* Ti4CoRh in P4/mmm: r²SCAN formation energy relative to the convex hull 13 meV per atom, E_coh 5.27 eV atom⁻¹, density of states at the Fermi level 0.60 per eV per atom, bare linear specific-heat coefficient γb 8.52 mJ/(mol K²), crystal density 6.60 g/cc
* Co2Zn11 in I-43m: r²SCAN formation energy relative to the convex hull 0.0 meV per atom, E_coh 2.04 eV atom⁻¹, density of states at the Fermi level 0.26 per eV per atom, bare linear specific-heat coefficient γb 7.9 mJ/(mol K²), crystal density 8.06 g/cc